Ga2La (space group P6/mmm, No. 191); DFT (r2SCAN); unit-cell volume (Z = 1): 71.76 Å³; volume per atom: 23.92 Å³
GaHg2CsSe4 (space group I222, No. 23); hybrid DFT (HSE06); unit-cell volume (16 atoms): 547.5 Å³; volume per atom: 34.22 Å³
ordered ZnGe0.5Si0.5N2 (space group Pc, No. 7); SevenNet-0 (machine-learned potential); unit-cell volume: 178.2 Å³; number of atoms in the cell: 16
rock-salt NbN; RPBE; unit-cell volume: 87.24 Å³; number of atoms in the cell: 8; volume per atom: 10.91 Å³
CePtPO (space group P4/nmm); DFT (r2SCAN); unit-cell volume (Z = 2): 130.9 Å³; volume per atom: 16.36 Å³
L12 Ni3Pt (space group Pm-3m, No. 221); DFT (LDA); unit-cell volume (4 atoms): 45.25 Å³
FeCrScB6 (space group Pmma, No. 51); DFT (PBE); unit-cell volume: 149.0 Å³; number of atoms in the cell: 18; volume per atom: 8.280 Å³
fluorite-type BaCl2; MS0; unit-cell volume (12 atoms): 398.3 Å³
Al4GaAs5 (space group Cm); LAK; unit-cell volume: 472.1 Å³; number of formula units Z: 2
fct PtCo; DFT (PBEsol); unit-cell volume: 25.84 Å³; number of atoms in the cell: 2; volume per atom: 12.92 Å³
Mn4NaO8 (space group P4_2/m, No. 84); hybrid DFT (HSE06); unit-cell volume: 553.3 Å³; number of formula units Z: 4; volume per atom: 10.64 Å³
Li3GeSb3Te7 (space group P3m1, No. 156); DFT (r2SCAN); unit-cell volume (14 atoms): 421.1 Å³; volume per atom: 30.08 Å³
Cr2CsF6 (space group Fd-3m, No. 227); DFT (PBE); unit-cell volume (Z = 8): 1194 Å³
Cd8Se4Te3S (space group R3m, No. 160); PET-OMAD-S (machine-learned potential); unit-cell volume (hexagonal axes): 1434 Å³; number of formula units Z: 3; volume per atom: 29.88 Å³
MgGe2 (space group I4/mmm, No. 139); MS-B86bl; unit-cell volume: 114.8 Å³; number of formula units Z: 2
Al4AgLi3Te8 (space group P-4, No. 81); DFT (r2SCAN); unit-cell volume (16 atoms): 485.0 Å³
Pt2PbS3 (space group P4_12_12, No. 92); DFT (r2SCAN); unit-cell volume (24 atoms): 561.8 Å³
FeSbAs (space group Pmn2_1, No. 31); DFT (PBEsol); unit-cell volume: 102.0 Å³; number of atoms in the cell: 6; volume per atom: 16.99 Å³
MoVTi3 (space group P2_1/m, No. 11); DFT (r2SCAN); unit-cell volume (Z = 2): 161.9 Å³
CuDyGe (space group P6_3mc, No. 186); vdW-DF-cx; unit-cell volume: 109.4 Å³; number of atoms in the cell: 6
CuCeCsI6 (space group C2, No. 5); r2SCAN+rVV10; unit-cell volume (Z = 2): 816.1 Å³
RuTaCN (space group P3m1, No. 156); DFT (r2SCAN); unit-cell volume (12 atoms): 127.1 Å³; volume per atom: 10.59 Å³
NiEuB3O7 (space group Cmme, No. 67); r2SCAN+U; unit-cell volume (Z = 4): 425.3 Å³
Sn3Fe2S6 (space group P31m, No. 157); DFT (r2SCAN); unit-cell volume: 264.0 Å³; number of formula units Z: 1; volume per atom: 24.00 Å³
Mn16O31Se (space group Cm, No. 8); hybrid DFT (HSE06); unit-cell volume: 902.4 Å³; number of atoms in the cell: 96
simple cubic As; DFT (PBE); unit-cell volume (1 atom): 20.55 Å³
Al6N3P2As (space group Pm, No. 6); DFT (r2SCAN); unit-cell volume: 179.0 Å³; number of atoms in the cell: 12; volume per atom: 14.92 Å³
GaAs; GFN1-xTB (tight binding); unit-cell volume (Z = 4): 192.6 Å³
IrRuGdSi2 (space group I-4m2, No. 119); DFT (r2SCAN); unit-cell volume: 166.3 Å³; number of atoms in the cell: 10
Al4GaSe4S4 (space group F-43m, No. 216); r2SCAN+rVV10; unit-cell volume: 1013 Å³; number of formula units Z: 4
GaNi5As (space group P4/mmm, No. 123); SevenNet-l3i5 (machine-learned potential); unit-cell volume: 86.36 Å³; number of atoms in the cell: 7; volume per atom: 12.34 Å³
Al2Te5 (space group Cmc2_1, No. 36); r2SCAN+rVV10; unit-cell volume (Z = 4): 924.7 Å³; volume per atom: 33.03 Å³